Al5Pd4Y2 [Fmmm] by DFT (r2SCAN) => bare Drude plasma energy 3.52 eV, minimum unscreened ħω_p over polarizations 3.41 eV, lowest plasmon energy 14.24 eV, localized surface plasmon resonance quality factor −ε1/ε2 at 633 nm 0.28, fraction of incident sunlight absorbed by an opaque specimen 42 %, daylight transmission at 10 nm thickness 33 %
PaPdNaTe3 [Cmcm] by hybrid DFT (HSE06) => calculated Eg (direct) 1.04 eV, calculated band gap with SOC 0.83 eV, calculated direct band gap with SOC 1.03 eV
ZnRu3Y3 [Cmcm] by DFT (r2SCAN) => density of states at the Fermi level 0.61 per eV per atom
glassy Hf24.7Al15.1O36.1N24.1 by r2SCAN with HSE06's shift (remark: a learned potential made the glass) => calculated optical band gap (Tauc) 3.578 eV, index of refraction (n) for 633 nm light 2.242
CuSbF6 [Fm-3m] by DFT (r2SCAN) => average volume per atom 16.4 Å³/atom
PdNi2Mn [P4/mmm] by DFT (r2SCAN) => volume magnetization μ0M 1.28 T, DOS spin polarization at EF -40 %
Fe4CoZnO8 [R3m] by hybrid DFT (HSE06) => calculated Eg (direct) 2.33 eV, ρ 5.31 g/cm^3, formation energy ΔEcp relative to the most competing phases 7 meV/atom
Co5Ge [C2/m] by DFT (r2SCAN) => magnetization M 1.40 μ_B/atom
Al3Cu2CoCa3Sr3 [Cm] by HSE12 => calculated band-gap energy 0.00 eV
AlSr2GeP [P2_1/m], H in an interstitial position, defect formation energy minimized over growth conditions by r2SCAN+rVV10 with HSE06 band edges => E_form at the VBM (q = +1) 0.54 eV, E_form at the VBM (q = -1) 1.06 eV
BiSc2NaO6 [R3] by DFT (PBEsol) => lowest ω_opt(Γ) (< 0 if imaginary) 141.7 cm^-1, average high-frequency dielectric constant 5.041, long-wavelength index of refraction (isotropic average) 2.245
MnPd3Zn2 [P4/mmm] by DFT (r2SCAN) => principal component of the electric field gradient at the manganese site -1.81 ×10²¹ V/m², EFG asymmetry parameter η at the Mn site 0.00, magnitude of CQ(Mn) 14.4 MHz, highest nuclear quadrupole resonance frequency of manganese 4.33 MHz, principal component of the electric field gradient at the zinc site -1.70 ×10²¹ V/m², EFG asymmetry parameter η at the Zn site 0.00
OsLuB2 [Pnma] by DFT (r2SCAN) => absorption cross section per unit volume of a small sphere in water from 400 to 700 nm 12 μm²/μm³, absorption cross section per unit volume of a small sphere in water from 700 to 1350 nm 4.4 μm²/μm³
YRbI4 [C2/c] by r2SCAN+rVV10 => formation energy from the elements -1.61 eV atom⁻¹
IrRh2Se6 [C2/m] by DFT (r2SCAN) => ρλ product along the least favorable axis 120 ×10⁻¹⁶ Ω m²
AuRhCa2N [P4/mmm] by DFT (r2SCAN) => ρλ product along the least favorable axis 39.4 ×10⁻¹⁶ Ω m²